formula  space group  system  theory  net magnetization [μB/atom]
Fe<sub>2</sub>SrBaO<sub>6</sub>  P4/mmm  spins parallel  SCAN+rVV10  0.80